Computed values

DFT-PBE gives Zn3Cu5Gd4 [Pm] a bulk modulus B_0 of 71 GPa.
DFT-r2SCAN predicts that RuGdPH [P4/nmm] has a shear modulus of elasticity of 81 GPa and an E of 197 GPa.